With r2SCAN+rVV10, we obtain for Ca2LaGeN (P4/mmm) a total spin moment per formula unit of 0.00 μB.